r2SCAN gives TmFePt$_6$ [P4/mmm, tetragonal] a conventional cell volume of 125.8 Å³ and a number of atoms in the cell of 8.
r2SCAN gives NaBO$_2$ [R-3c, rhombohedral] a unit cell volume (hexagonal axes, Z = 18) of 773.3 Å³ and a volume per atom of 10.74 Å³.
r2SCANh predicts that CaCd7Be8O16 [I-4] has a volume of the unit cell (64 atoms) of 657.9 Å³.
HSE06 predicts that Ba3Sc2ZrO9 [P-3m1] has a unit cell volume of 219.5 Å³ and a number of formula units Z of 1.
r2SCAN gives InPaF6 [I4] a cell volume V (Z = 4) of 559.0 Å³ and a volume per atom of 17.47 Å³.
PET-OMat-S+D3(BJ) (machine-learned potential) gives In3GaAlAsSb4 [Pm] a conventional cell volume of 624.4 Å³ and a number of formula units Z of 2.
r2SCAN+U gives Mg2FeMoO6 [P1] a unit cell volume of 106.4 Å³ and a number of formula units Z of 1.
HSEsol predicts that In$_2$PdNi [P4/mmm, tetragonal] has a unit-cell volume of 63.46 Å³ and a number of atoms in the cell of 4.
PBE gives Li$_2$TaNbO$_6$ [R3, rhombohedral] a unit cell volume (hexagonal axes) of 327.8 Å³, a number of atoms in the cell of 30 and a volume per atom of 10.93 Å³.
r2SCAN+rVV10 predicts that CsRbI2 [P4/mmm] has a unit cell volume of 176.6 Å³ and a number of formula units Z of 1.
r2SCAN+rVV10 gives PdSeBr$_2$ [P-1, triclinic] a unit cell volume of 203.3 Å³ and a number of formula units Z of 2.
r2SCAN gives Cu$_4$MoO$_5$ [P42$_1$2, tetragonal] a cell volume (20 atoms) of 259.6 Å³ and a volume per atom of 12.98 Å³.
r2SCAN predicts that L10 FePd [P4/mmm] has a cell volume (Z = 1) of 27.42 Å³.
PBE+D3(BJ) predicts that Mo$_2$S$_3$Te [Imm2, orthorhombic] has a cell volume V (24 atoms) of 457.4 Å³.
HSEsol gives ZnPt2In [Pmm2] a unit cell volume of 62.56 Å³, a number of formula units Z of 1 and a volume per atom of 15.64 Å³.
PET-OMat-S (machine-learned potential) predicts that SrPtGa2Si [Fmm2] has a cell volume of 405.9 Å³ and a number of formula units Z of 4.